hybrid DFT (HSE06) run on W4Mo3 (R-3m) finished: unit cell volume (hexagonal axes) = 328.8 Å³, number of atoms in the cell = 21, volume per atom = 15.66 Å³
r2SCANh run on Cu2TiGa (Fm-3m) finished: unit cell volume (16 atoms) = 211.4 Å³, volume per atom = 13.21 Å³
PET-OMAD-S (machine-learned potential) run on CsNaClI (R3m) finished: unit cell volume (hexagonal axes) = 436.3 Å³, number of formula units Z = 3
PET-MAD-S 1.6 (machine-learned potential) run on CsLiCdF6 (P-31c) finished: unit cell volume = 328.1 Å³, number of formula units Z = 2, volume per atom = 18.23 Å³
DFT (r2SCAN) run on WRuIr2Pt (P2_1/m) finished: unit cell volume = 578.8 Å³, number of formula units Z = 8
DFT (r2SCAN) run on KSnO2 (P-1) finished: unit cell volume = 281.0 Å³, number of atoms in the cell = 16
DFT (r2SCAN) run on NaAg2SbO4 (P4_122) finished: unit cell volume (32 atoms) = 433.6 Å³
GAM run on ZrRh3B (Pm-3m) finished: unit cell volume (5 atoms) = 70.01 Å³
DFT (PBEsol) run on YLuAl2O6 (R3) finished: unit cell volume (hexagonal axes) = 333.8 Å³, number of atoms in the cell = 30, volume per atom = 11.13 Å³
DFT (r2SCAN) run on Mg5AgGa2 (I4/mcm) finished: unit cell volume (Z = 4) = 633.6 Å³
r2SCAN+rVV10 run on Ba2SeO5 (I4mm) finished: unit cell volume = 269.0 Å³, number of formula units Z = 2
r2SCAN+rVV10 run on Cs6AuSbTe (P-6) finished: unit cell volume = 451.6 Å³, number of atoms in the cell = 9
PET-MAD-S 1.6 (machine-learned potential) run on B1 zirconium(III) nitride finished: unit cell volume = 97.31 Å³, number of atoms in the cell = 8
DFT (PBEsol) run on rocksalt strontium monotelluride (Fm-3m) finished: unit cell volume (Z = 4) = 288.4 Å³
rev-vdW-DF2 run on CuInBr4 (C2/m) finished: unit cell volume (Z = 2) = 324.0 Å³
DFT (LDA) run on nickel monosilicide (P6_3/mmc) finished: unit cell volume = 48.89 Å³, number of formula units Z = 2